DFT results

At the HSE06 hybrid DFT level, MgZnS2 in I-42d shows a unit cell volume of 341.8 Å³ and a number of formula units Z of 4.

According to PET-OMAD-S (machine-learned potential), YScAlN3 in P3m1 has a unit cell volume (6 atoms) of 67.25 Å³.

According to HSE06 hybrid DFT, Sr3GaN3 in P63/m has a unit cell volume (14 atoms) of 267.7 Å³.

At the DFT (PBEsol) level, Co4NiPt3B4 in Amm2 shows a unit cell volume of 238.6 Å³, a number of formula units Z of 2 and a volume per atom of 9.944 Å³.

According to r2SCAN meta-GGA, Hf2AlGe3 in Amm2 has a unit cell volume of 211.7 Å³ and a number of formula units Z of 2.

At the PBE+D3 level, wurtzite indium antimonide shows a unit cell volume of 143.6 Å³ and a number of atoms in the cell of 4.

According to TM, ilmenite-type LiNbO3 in R-3 has a unit cell volume (hexagonal axes) of 329.1 Å³ and a number of formula units Z of 6.

According to DFT-LDA, antifluorite sodium oxide has a unit cell volume of 158.6 Å³ and a number of atoms in the cell of 12.

According to r2SCAN meta-GGA, Na3TlF6 in Fm-3m has a unit cell volume of 630.0 Å³ and a number of formula units Z of 4.

At the r²SCAN+D3(BJ)-ATM level, MgZn2S2Se in Imm2 shows a unit cell volume of 256.6 Å³ and a number of atoms in the cell of 12.

At the r2SCAN meta-GGA level, Ti4CrBeTe2 in I4/mcm shows a unit cell volume (32 atoms) of 532.2 Å³.

According to r²SCAN+U, double perovskite Dy2NiMnO6 has a unit cell volume (20 atoms) of 216.0 Å³.